DFT results

r2SCAN meta-GGA predicts that Ba2ZnF6 (P21/c) has a splitting of the top two valence bands of 0.00 eV.
r2SCAN with HSE06's shift gives amorphous tin zinc gallium oxide (Sn0.38Zn0.34Ga0.28O1.52) (remark: a learned potential made the glass) a n (λ = 633 nm) of 2.030.
LAK predicts that 3R-AgGaO2 (+0.8% strain applied along the [0001] axis) has an average electron effective mass of 0.33 m0.
HSE06 hybrid DFT predicts that a (001)-oriented surface of NiP2O6 (C2/c, monoclinic) (top layer a half layer of O, then a half layer of Ni, P, O, a half layer of O and O, from the bulk band edges) has a conduction band minimum below the vacuum level of 3.85 eV.
r2SCAN meta-GGA gives HoAlO3 (Pnma) a LTC in the direction of easiest heat flow at 300 K from the phonon Boltzmann equation at the r2SCAN level of 12.60 W m-1 K-1.
r2SCAN meta-GGA gives Ti10CuSn7 (P-31m, trigonal) a heat of formation of -0.40 eV/atom.
r2SCAN meta-GGA predicts that YPd8P2 (C2/m) has a nearest-neighbour Pd–P distance of 2.24 Å and a nearest-neighbour Y–Pd distance of 3.08 Å.
r2SCAN meta-GGA predicts that Pd6AuSb (P-6m2, hexagonal) has an interband part of Im ε(ω) at a photon energy of 0.5 eV of 141, an interband part of Im ε(ω) at a photon energy of 0.75 eV of 77, an interband part of Im ε(ω) at a photon energy of 1 eV of 57, an interband part of Im ε(ω) at a photon energy of 1.25 eV of 38, an interband part of Im ε(ω) at a photon energy of 1.5 eV of 25 and an interband part of Im ε(ω) at a photon energy of 2 eV of 19.
r2SCAN with hybrid band edges predicts that a Ti0.9Dy0.1O1.95/GaN stack (remark: a learned potential made the glass; this method failed a lab check: barrier for electrons; 4f levels left out) has a conduction-edge offset (Ti0.9Dy0.1O1.95 relative to GaN) of 0.607 eV.
r2SCAN+U gives Ba4FeTaO8 (Cmmm) a hole effective mass along the c axis of 8.8 m0, a m_h* along a of 9.6 m0 and a hole eff. mass (b direction) of 38 m0.
r2SCAN+SOC gives Ti5Ru (P4/mmm, tetragonal) a heat of formation of -0.24 eV/atom.
r2SCAN+rVV10 predicts that KNaS2 (P-62m) has a zz component of the K electric-field-gradient tensor in its principal axis system of -0.80 ×10²¹ V/m², an asymmetry parameter of the electric field gradient at K of 0.26, a K NQCC (absolute value) of 1.16 MHz, a highest ν_NQR(K) of 0.589 MHz, a zz component of the Na electric-field-gradient tensor in its principal axis system of 0.147 ×10²¹ V/m² and an asymmetry parameter of the electric field gradient at Na of 0.82.
r2SCAN+U predicts that BiMn(BO3)2 (P-1) has a 11 component of the elastic stiffness tensor in Voigt notation of 325 GPa, a 12 component of the elastic stiffness tensor in Voigt notation of 121 GPa, a 13 component of the elastic stiffness tensor in Voigt notation of 107 GPa, a 22 component of the elastic stiffness tensor in Voigt notation of 253 GPa, a 23 component of the elastic stiffness tensor in Voigt notation of 101 GPa and a 33 component of the elastic stiffness tensor in Voigt notation of 164 GPa.
r2SCAN with HSE06 band edges predicts that Tm_In in CuInSiS4 (I-4, tetragonal) has a free-to-bound emission linewidth at 300 K (hole capture in charge state -2) of 0.40 eV.
r2SCAN meta-GGA gives the (31-1) surface of Nb2V2C3 (C2/m) a work function Φ of 3.96 eV.
r2SCAN+rVV10 gives WTiMo2Te8 (Pmm2, orthorhombic) a lowest zone-center optical phonon frequency (negative if imaginary) of 22.99 cm^-1.